We ran r2SCAN on Mn2Al4GaGe (space group P-6m2) (1 + 1 superlattice) (remark: doubtful) and found that its heat of formation is -0.09 eV per atom.
When Cd2GeAs4 (space group Pnma, orthorhombic) is calculated with HSE06 + spin-orbit coupling, the intrinsic a-axis thermopower at 600 K is -151 μV/K, the intrinsic a-axis thermopower at 900 K is 26 μV/K, the undoped b-axis Seebeck coefficient at 600 K is -327 μV/K, the undoped b-axis Seebeck coefficient at 900 K is -277 μV/K, the Sc (undoped, 600 K) is -375 μV/K and the Sc (undoped, 900 K) is -261 μV/K.
We ran r2SCAN on Dy2OS2 (space group P21/c, monoclinic) (remark: without LO-TO splitting) and found that its highest phonon wavenumber at q = 0 (without LO–TO splitting) is 528 cm⁻¹.
When amorphous In0.15Ge0.21Te0.64 is calculated with r2SCAN+rVV10 (remark: a learned potential made the glass), the high-frequency relative permittivity (ε∞) is 15.9 and the static dielectric constant (electronic + ionic) is 30.4.
We ran isotropic Eliashberg theory in PBEsol on Mg2LaLi (space group F-43m, cubic) and found that its superconducting critical temperature Tc from the isotropic Eliashberg equations is 0.0 K.
We ran r2SCAN+U and HSE06 on CoGaAlO4 (space group P41) and found that its largest thickness-shear coupling k² is 0.0 %, its largest thin-film piezoelectric coefficient e31,f is 0.03 C/m² and its max. energy harvesting FoM is 0.01 GPa.
We ran GLLB-SC on ordered RbTe0.75Se0.25 (space group Pm, monoclinic) (-1.5% biaxial strain in the (001) plane) and found that its directional harmonic mean hole mass ⟨1/mh*⟩⁻¹ is 0.788 m_0.
When alpha-manganese tetrafluoride(211) (F termination above F and 3 F) is calculated with r2SCAN+U, the displacement of surface fluorine atoms away from the middle of the slab is 0.18 angstrom.
We ran r2SCAN on AlNiY4 (space group P21/m, monoclinic) and found that its interband part of Im ε(ω) at a photon energy of 3 eV is 11 and its interband part of Im ε(ω) at a photon energy of 5 eV is 5.6.
We ran r2SCAN on AgSb5O13 (space group Cmcm, orthorhombic) (remark: without LO-TO splitting) and found that its highest phonon wavenumber at q = 0 (without LO–TO splitting) is 926 cm⁻¹.
When MoIn23As7Te24Se (space group Cm, monoclinic) is calculated with r2SCAN+rVV10, the atomic volume is 33.5 Å3/atom.
When Bi2Sr5O2 (space group P4/mmm, tetragonal) is calculated with r2SCAN+rVV10, the dE_g/dP is -9.0 meV/GPa, the calculated derivative of the band gap with respect to ln V is 0.43 eV, the calculated derivative of the smallest direct gap with respect to ln V is 0.43 eV and the inverse volume compressibility is 47.5 GPa.
We ran r2SCAN on Pd5Sn7 (space group C2) and found that its atomic volume is 21.4 Å3/atom.
When Mn8O13F3 (space group P1, triclinic) is calculated with r2SCAN+U, the partial DOS of Mn 3d states at EF per eV and Mn atom is 0.073, the partial DOS of O 2p states at EF per eV and O atom is 0.038 and the partial DOS of F 2p states at EF per eV and F atom is 0.018.
When AlZr6C (space group R-3, rhombohedral) is calculated with HSE06, the softest optical mode frequency at q = 0 (negative if unstable) is 77.03 cm⁻¹.
We ran r2SCAN on Cr4V2C3P3 (space group C2/c, monoclinic) and found that its heat of formation is -0.39 eV per atom.
When ScCuS2 (space group I-42d, tetragonal) (+1.12% shear strain between [001] and [110]) is calculated with SevenNet-0 (machine-learned potential), the strain energy is 0.188 meV atom⁻¹ and the shear stress component is 0.253 GPa.
We ran r2SCAN on Au4Mg2YCa (space group P4/mmm, tetragonal) and found that its density of states at the Fermi level is 0.52 per eV per atom.
When Mg4CdSe5 (space group R3m) is calculated with HSE06, the calculated E_gap is 2.65 eV.
When ZnTiWP3O12 (space group R3c, rhombohedral) is calculated with r2SCAN+U, the modulus of the titanium nuclear quadrupole coupling e²Qq/h is 2.15 MHz, the position of the highest-frequency peak in the titanium NQR spectrum is 0.461 MHz, the main component Vzz of the EFG tensor at W is 5.21 ×10²¹ V/m², the (Vxx − Vyy)/Vzz at the W site is 0.00, the main component Vzz of the EFG tensor at P is -1.97 ×10²¹ V/m² and the (Vxx − Vyy)/Vzz at the P site is 0.98.
When Bi2Te3(0001) (R-3m) deposited on B(10-11) (R-3m) is calculated with r2SCAN+rVV10, the shortest nearest-neighbor distance across the interface is 2.21 angstrom.
When PtPdW (space group Imm2, orthorhombic) is calculated with r2SCAN, the DOS at the Fermi level (SOC included) is 0.52 per eV per atom.
We ran r2SCAN+rVV10 on Ca3Rb4Br10 (space group I4/mmm, tetragonal) and found that its hole effective mass mh* in the (001) plane is 3.4 m_0 and its hole mass parallel to the c-axis is 3.6 m_0.
When SnAg7 (space group Fm-3m, cubic) is calculated with HSE12s (remark: without LO-TO splitting), the highest phonon wavenumber at q = 0 (without LO–TO splitting) is 156 cm⁻¹.